1. FeB-type TiSi in Pnma, orthorhombic: r2SCAN+rVV10 cell volume 117.3 Å³, number of formula units Z 4
2. orthorhombic In2Al2NP3 in Pmm2, orthorhombic: MS1 cell volume 160.9 Å³, number of formula units Z 1, volume per atom 20.12 Å³
3. orthorhombic Rb2K2PtSe5 in Pmma, orthorhombic: r2SCAN+rVV10 cell volume (20 atoms) 576.0 Å³, volume per atom 28.80 Å³
4. monoclinic Y2AlN in C2/m, monoclinic: DFT-r2SCAN cell volume (Z = 2) 161.3 Å³, volume per atom 20.16 Å³
5. orthorhombic Rh3IrW2O12 in Cmm2, orthorhombic: r2SCAN+U cell volume 390.2 Å³, number of atoms in the cell 36
6. monoclinic AgP2BiSe6 in P2_1, monoclinic: DFT (LDA) cell volume (20 atoms) 519.1 Å³
7. orthorhombic K2Mg2SbP in Imma, orthorhombic: DFT (LDA) cell volume (24 atoms) 641.7 Å³
8. monoclinic RbN in C2/m, monoclinic: DFT-r2SCAN cell volume (8 atoms) 204.2 Å³
9. hexagonal K2Ge4O9 in P6_3/m, hexagonal: DFT-r2SCAN cell volume 412.5 Å³, number of atoms in the cell 30
10. Rb2Au3 in P4332: DFT-r2SCAN cell volume (Z = 4) 602.6 Å³
11. Ca4N2BrI in R-3m: DFT-PBEsol cell volume (hexagonal axes) 501.8 Å³, number of formula units Z 3
12. Cu2ZnGeTe4 in I-4: optPBE-vdW cell volume (Z = 2) 457.8 Å³